With r²SCAN, we obtain for intermetallic TiAgGa₂ (P4/mmm, tetragonal) a volume of 15.9 Å³ per atom.

Calculations on Sr₄CoO₆ (strontium cobalt oxide) (R3̄c, rhombohedral) with r2SCAN+U yield a volume of 14.3 Å³ per atom.